When BL ThNI is calculated with r2SCAN+rVV10 (remark: this method failed a lab check: normal stiffness), the normal stiffness is 31.7 GPa/nm.
When NiP on a ZnO (0001) substrate is calculated with r2SCAN with HSE06 band edges (remark: this method failed its lab check), the electron barrier is -0.29 eV and the hole barrier is 2.79 eV.
When Sn3Cl2Br4 (space group P-3m1, no. 164) is calculated with rVV10, the volume is 33 Å³/atom.
When FeCo2NiN (space group P4/mmm, no. 123) is calculated with r2SCAN+rVV10, the volume is 10 Å³/atom.
We ran r2SCAN+rVV10 with HSE06 band edges on Cr replacing Ti in Ba4TiSb4 (space group P4_2/nmc, no. 137) (remark: further charges may be stable) and found that its transition level above valence band (0/-1) is 0.60 eV, its transition level below conduction band (0/-1) is 0.48 eV, its transition level above valence band (-1/-2) is 0.81 eV, its transition level below conduction band (-1/-2) is 0.28 eV, its transition level above valence band (-2/-3) is 1.05 eV and its transition level below conduction band (-2/-3) is 0.03 eV.
We ran DFT (r2SCAN) on Ca5ZnO6 (space group C2/m) and found that its Debye mean of the sound speeds is 4.74 km/s, its highest sound speed in any direction is 7.73 km/s, its lowest sound speed in any direction is 3.78 km/s, its acoustic impedance of a polycrystal is 28.8 MRayl and its least lattice thermal conductivity at 300 K by Cahill's model is 1.27 W/(m K).
We ran DFT (r2SCAN) on Ta8Re (space group I4/mmm) (remark: without LO-TO splitting) and found that its highest zone-center phonon frequency is 168 cm-1.
When Mn4GaC2 (space group Cmcm, no. 63) is calculated with DFT (r2SCAN), the formation energy is -0.1 eV/atom.
When Ca3SbBrCl2 (space group P4/mmm, no. 123) is calculated with DFT (r2SCAN), the mean electron effective mass is 0.42 m_e.
When C6H12CuN2O4 (space group P21/c) is calculated with r2SCAN+rVV10, the nearest neighbours (N–H) is 1.03 Å, the nearest neighbours (H–C) is 1.09 Å, the nearest neighbours (C–O) is 1.24 Å and the nearest neighbours (Cu–O) is 1.97 Å.
When Ni6Ga2B (space group Fm-3m, no. 225) is calculated with DFT (r2SCAN), the interband ε2 (0.5 eV) is 14, the interband ε2 (0.75 eV) is 56, the interband ε2 (1 eV) is 84, the interband ε2 (1.25 eV) is 44, the interband ε2 (1.5 eV) is 29 and the interband ε2 (2 eV) is 15.
When Mn2Pd5As (space group Pbam) is calculated with DFT (r2SCAN), the formation energy is -0.5 eV/atom.
We ran hybrid DFT (HSE06) on Li6Ni2O7 (space group P-1, no. 2) and found that its computed band gap is 2.0 eV.
When ZnO (10-10) deposited on ZnSiO3 (110) is calculated with r2SCAN+rVV10 with HSE06 band edges, the valence offset (film less substrate) is 1.40 eV and the conduction offset (film less substrate) is -1.63 eV.
When 1L-ZrS2 in contact with TaS2 is calculated with r2SCAN+rVV10, the unrelaxed work of separation is 0.260 J/m², the spacing is 3.26 Å, the work function of the contact is 6.12 eV and the change of vacuum level on adding the sheet is -0.0414 eV.
We ran DFT (r2SCAN) on Sc5ZrPd4 (space group P4/mmm, no. 123) and found that its states at the Fermi level is 0.70 per eV per atom.
We ran DFT (r2SCAN) on the 237Np Mössbauer parameters of Rb2NpBr4Cl2 (space group C2/m, no. 12) and found that its isomer shift against NpAl2 (Np) is -3 mm/s.
When the (111) surface of Ti2AlSi3 (space group Amm2) is calculated with DFT (r2SCAN), the surface energy is 1.8 J/m2.
When a (001)-oriented surface of CaMnSb2 (space group P4/nmm, no. 129) is calculated with DFT (r2SCAN), the work function is 4.7 eV.
We ran hybrid DFT (HSE06) on Sn2NiF6 (space group P-3, no. 147) (alternating spin-up and spin-down (10-10) planes) (remark: doubtful: it includes the strain energy of another functional's geometry) and found that its energy relative to the ferromagnetic start is 4.08 meV per Ni atom.
When a (11-20)-cut slab of KIrF6 (~8 Å thick, indexed on the ordered crystal's axes) is calculated with hybrid DFT (HSE06), the largest spin moment on one atom is 1.393 μB.
We ran DFT (r2SCAN) on YCu2In (space group Pmma, no. 51) and found that its field gradient Vzz (Y) is 2.66 ×10²¹ V/m², its field gradient's asymmetry (Y) is 0.56, its field gradient Vzz (In) is -6.68 ×10²¹ V/m², its field gradient's asymmetry (In) is 0.24, its quadrupole coupling size (In) is 125 MHz and its highest NQR line (In) is 20.7 MHz.
When Sc3Pt4In (space group Pmma) is calculated with DFT (r2SCAN), the interband ε2 (3 eV) is 6.2 and the interband ε2 (5 eV) is 13.
When a (100)-oriented surface of CaNiRuGe2 (space group I-4m2, no. 119) (4.0 Å thin film) is calculated with DFT (r2SCAN), the work function is 4.4 eV.
We ran DFT (r2SCAN) on La2Ni3Ga (space group P6_3/mmc, no. 194) and found that its site moments (La) is -0.03 μB.
We ran DFT (r2SCAN) on Cu2CdB2O6 (space group P2_1/c, no. 14) and found that its shear modulus is 36.2 GPa, its Young's modulus is 96.0 GPa, its Poisson ratio is 0.32, its density is 4.88 g/cm³, its hydrostatic bulk modulus is 68.7 GPa and its universal anisotropy index is 4.7.
When PtGeSe4 (space group C2/m, no. 12) is calculated with r2SCAN with spin–orbit coupling (remark: The undoped crystal's own electrons and holes change the coefficient by 10 μV/K or more up to 10¹⁸ per cm³ at 600 K and up to 10¹⁹ at 900 K, and the second set's often at heavier doping and lower temperature too. Those values hang on the gap, and on giving electrons and holes the same relaxation time. r2SCAN usually makes a gap too narrow. HSE06 gives these bands a gap of 0.94 eV), the undoped Seebeck coefficient (600 K) is 116 μV/K and the undoped Seebeck coefficient (900 K) is 89 μV/K.
When a (001)-oriented surface of Ti8N5 (space group P-4m2, no. 115) is calculated with DFT (r2SCAN), the surface energy is 1.8 J/m2.
When BaPbCl4 (space group P4/mmm, no. 123) is calculated with rSCAN, the computed band gap is 3.6 eV.
We ran DFT (r2SCAN) on Rh3IrZn2 (space group P4/mmm) (remark: metallic, and in good metals electrons carry most of the heat) and found that its bulk over shear modulus is 2.51, its longitudinal sound speed is 5.16 km/s, its transverse sound speed is 2.63 km/s, its mean sound speed is 2.95 km/s, its Debye temperature is 368 K and its minimum lattice thermal conductivity is 1.0 W/(m K).
We ran r2SCANh on TlBiTe2 (space group R-3m, no. 166) (geometry optimized at the r²SCAN+rVV10 level) and found that its computed band gap is 0.9 eV.
When Ni2Cu7 (space group P-31m, no. 162) is calculated with mBEEF (remark: doubtful: it includes the strain energy of another functional's geometry), the formation energy is 0.0 eV/atom.